Calculated properties

As4V5 [I4/m] was studied in r2SCAN, where its largest spin magnetic moment in an atom-centered sphere equals 0.46 μB.
Within r²SCAN+U, LiO2V [C2/m] is found to have a largest spin magnetic moment in an atom-centered sphere of 1.48 μB.
Within r²SCAN+U, Ca4Fe3MnO10 [P21/c] is found to have a largest spin magnetic moment in an atom-centered sphere of 3.93 μB, an average spin splitting within 1 eV below the valence band maximum of 0.020 eV, an average spin splitting within 1 eV above the conduction band minimum of 0.011 eV and an energy of the lowest competing magnetic order relative to the lowest altermagnetic order of 12 meV per magnetic atom.
Cl9Mo2Rb3 [P63/mmc] was studied in r²SCAN+U+rVV10, where its largest spin magnetic moment in an atom-centered sphere equals 2.03 μB and its energy of the lowest competing magnetic order relative to the lowest altermagnetic order equals -2.9 meV per magnetic atom.
CGe2Sc2V2 [I4/mmm] was studied in r2SCAN, where its largest spin magnetic moment in an atom-centered sphere equals 0.83 μB and its energy of the lowest competing magnetic order relative to the lowest altermagnetic order equals -65 meV per magnetic atom.